Computed values

Crystal	Symmetry	Method	Remark	ΔHf [eV/atom]
Cu2 La2 Zn1	Immm, No. 71	DFT-LDA	doubtful: it includes the strain energy of another functional's geometry	-0.16